Compound	Symmetry	Theory	Remark	Magnetic moment [μ_B/atom]	experiment
CsSbSe2	C2/c	r2SCAN+rVV10	-	0.00	-
NdIr2B2	Fddd	DFT (PBE)	4f moments left out	0.00	-
LiMn5O6	C2/m	r2SCAN+U	-	0.00	-
Cs3TeI	R-3	DFT (PBE)	-	0.00	-
Sc$_{2}$AsTe	P6$_{3}$/mmc, #194	r2SCAN meta-GGA	-	0.00	-
Zn$_{5}$Nd	P6/mmm, #191	r2SCAN meta-GGA	4f moments left out	0.00	-
IrCu$_{2}$O$_{3}$	C2/m, #12	r2SCAN meta-GGA	-	0.17	-
KPd2InTe4	I-42m	r2SCAN meta-GGA	-	0.00	-
Cs3Rb4K2As3	P-3m1	r2SCAN+rVV10	-	0.00	-
Eu3Bi2Te2S4	R-3m	r2SCAN+rVV10	the magnetic order is undecided	1.91	-
HfNF	Pmmn	r2SCAN+D4	-	0.00	-
Cs2Bi2GeTe5	R3m	r2SCAN+rVV10	-	0.00	-
Fe6AlSi	P4/mmm	DFT (PBE)	-	1.37	Fe3Al0.5Si0.5 (alloy): saturation moment per atom = 1.38 μB (10 K, spontaneous magnetisation, vibrating sample magnetometer)
GaNiNaF$_{6}$	P312, #149	r2SCAN+U	the magnetic order is undecided	0.22	-
LiH2PO2	C2/m	rev-vdW-DF2	-	0.00	-
LiNbWO6	R3	r2SCAN meta-GGA	-	0.00	-
NbK$_{3}$Te$_{3}$Se	Pnma, #62	r2SCAN+rVV10	-	0.00	-
RuZr$_{3}$CsSb$_{3}$	P6$_{3}$/m, #176	r2SCAN+rVV10	the magnetic order is undecided	0.07	-
MgKC$_{3}$Sb	P$\bar{3}$m1, #164	r2SCAN+rVV10	-	0.00	-
LiPt4Be2	P4/mmm	r2SCAN meta-GGA	-	0.00	-
TaSeS	P6$_{3}$mc, #186	DFT (PBEsol)	-	0.00	-
Cu$_{2}$BaSb$_{2}$	I4/mmm, #139	r2SCAN meta-GGA	-	0.00	-
Ga$_{3}$Mg$_{5}$	P$\bar{3}$1m, #162	r2SCAN meta-GGA	-	0.00	-
NaAlC$_{2}$O$_{6}$	C2/c, #15	r2SCAN+rVV10	-	0.00	-